Simulation summary

At the r2SCAN+rVV10 level, Ba2AgSb (Fm-3m) shows a unit cell volume of 563.4 Å³, a number of atoms in the cell of 16 and a volume per atom of 35.21 Å³. According to r2SCAN+rVV10, monoclinic Sb2OSe2 (C2/m) has a unit cell volume of 478.2 Å³, a number of atoms in the cell of 20 and a volume per atom of 23.91 Å³. According to PBEsol, tetragonal BaAu2ZnIn (I-4m2) has a unit cell volume (Z = 2) of 238.1 Å³. At the r²SCAN level, monoclinic CeCuMgS3 (P21/m) shows a unit cell volume of 239.0 Å³ and a number of formula units Z of 2. At the rVV10 level, UNBr (P4/nmm) shows a unit cell volume of 127.6 Å³, a number of formula units Z of 2 and a volume per atom of 21.26 Å³. At the r²SCAN level, monoclinic BaFeSO (P21/m) shows a unit cell volume of 157.3 Å³ and a number of atoms in the cell of 8. According to r2SCAN-L, CsCl-type ruthenium aluminide has a unit cell volume of 26.79 Å³ and a number of atoms in the cell of 2. According to PBEsol, hexagonal MnNiP (P-62m) has a unit cell volume of 98.53 Å³ and a number of formula units Z of 3. At the HSE06 level, orthorhombic Ta2Nb3Hg (Cmmm) shows a unit cell volume (12 atoms) of 217.6 Å³ and a volume per atom of 18.13 Å³. According to PBEsol, rhombohedral Hg5Mg2Te7 (R-3m) has a unit cell volume (hexagonal axes, Z = 3) of 1130 Å³ and a volume per atom of 26.90 Å³. At the MACE-MPA-0 (machine-learned potential) level, AgAlSe2 (P42/m) shows a unit cell volume of 256.5 Å³ and a number of atoms in the cell of 8. At the PBEsol level, BaLa4Y4 (I4/mmm) (remark: doubtful) shows a unit cell volume (18 atoms) of 613.2 Å³. According to r2SCAN+rVV10, orthorhombic Cs5Nb2S4Br9 (Immm) has a unit cell volume (Z = 2) of 1344 Å³. At the r²SCAN level, hexagonal Fe3Al2Pb (P-6m2) shows a unit cell volume of 98.69 Å³ and a number of formula units Z of 1. According to BEEF-vdW, monoclinic zinc thiogallate (ZnGa2S4) (C2/m) has a unit cell volume of 304.2 Å³, a number of atoms in the cell of 14 and a volume per atom of 21.73 Å³. At the HSE06 level, rhombohedral magnesium cyanamide (MgCN2) (R-3m) shows a unit cell volume (hexagonal axes, 12 atoms) of 130.9 Å³. According to optB88-vdW, triclinic ZnTlAlSeTe3 (P1) has a unit cell volume of 223.8 Å³ and a number of atoms in the cell of 7. At the HSE06 level, Gd3YO4F4 (Cm) shows a unit cell volume of 328.5 Å³ and a number of atoms in the cell of 24. According to PBEsol, orthorhombic Ru3Co (Pmm2) has a unit cell volume (4 atoms) of 50.33 Å³. At the MACE-MPA-0 (machine-learned potential) level, tetragonal HfPt8 (I4/mmm) shows a unit cell volume of 288.2 Å³ and a number of atoms in the cell of 18. According to rev-vdW-DF2, ScWReO8 (P3m1) has a unit cell volume of 182.8 Å³ and a number of formula units Z of 1. At the MS-B86bl level, YSc3C2 (R-3m) shows a unit cell volume (hexagonal axes) of 699.9 Å³ and a number of formula units Z of 6. According to HSE06, Sc2ZrN3 (I4/mmm) has a unit cell volume of 137.6 Å³ and a number of atoms in the cell of 12. At the r²SCAN level, tetragonal Co2NiBe3 (P4/nmm) shows a unit cell volume (Z = 2) of 102.4 Å³ and a volume per atom of 8.530 Å³. According to r2SCAN+rVV10, hexagonal perovskite Ba5Nb4O15 has a unit cell volume of 341.3 Å³ and a number of atoms in the cell of 24. At the r²SCAN level, monoclinic Ba2C2Te (C2/m) shows a unit cell volume of 314.3 Å³ and a number of atoms in the cell of 10. According to r²SCAN, Sr2H3Br (P-3m1) has a unit cell volume (6 atoms) of 108.4 Å³ and a volume per atom of 18.07 Å³. At the r2SCAN+rVV10 level, tetragonal CaInTe2 (I41/amd) shows a unit cell volume (16 atoms) of 501.0 Å³. At the PET-OMAD-S (machine-learned potential) level, MoRu3Ge2 (P4/mmm) shows a unit cell volume of 82.20 Å³ and a number of formula units Z of 1. At the PBEsol level, trigonal ScGaAlN3 (P3m1) shows a unit cell volume of 57.92 Å³ and a number of atoms in the cell of 6. At the MS2 level, tetragonal PtAu (P4/nmm) shows a unit cell volume of 63.37 Å³ and a number of atoms in the cell of 4. According to PBE, simple cubic Bi (Pm-3m) has a unit cell volume (1 atom) of 35.14 Å³.